Calculated properties

According to Ziman's formula (on r²SCAN's electron-phonon coupling, with PBEsol's spin-orbit correction), HfZrC [Imma] (spin-orbit: if heavy) has a relative temperature coefficient of the electron-phonon resistivity, d(ln ρ)/dT, at room temperature of 0.409 % per K.